We ran DD-RSH-CAM on Ga on the N site in GaMg2PN4 (Pmn2_1) (4b (0.22, 0.81, 0.09)) (remark: further charges may be stable) and found that its (1+/0) charge transition level above the VBM is 2.93 eV, its (1+/0) charge transition level below the CBM is 1.98 eV, its (0/1−) charge transition level above the VBM is 3.54 eV, its (0/1−) charge transition level below the CBM is 1.37 eV, its (1−/2−) charge transition level above the VBM is 4.53 eV and its (1−/2−) charge transition level below the CBM is 0.38 eV.
We ran DD-RSH-CAM on N on Se's site in Cs2CdSn3Se8 (P212121) (site 4a at 0.02 0.11 0.74) (remark: further charges may be stable) and found that its (0/1−) charge transition level above the VBM is 1.58 eV and its (0/1−) charge transition level below the CBM is 1.02 eV.
When a defect pair of a P-on-Si substitution and a F-on-O substitution in sinoite (Si2N2O) is calculated with PBE0 (remark: some electrons of F_O–P_Si(-4) may be the host's own; F_O–P_Si(-4) may not be converged), the (2−/4−) charge transition level above the VBM is 6.36 eV.
When a Bi vacancy defect in Bi4GeSe7 (P-3m1) (Wyckoff 2d, x = 1/3, y = 2/3, z = 0.15) is calculated with r²SCAN+rVV10 with HSE06 band edges (remark: By its imaginary polar vibration the perfect crystal would distort at 0 K, and these numbers are for the undistorted form), the (1+/3−) charge transition level above the VBM is 0.15 eV and the (1+/3−) charge transition level below the CBM is 0.70 eV.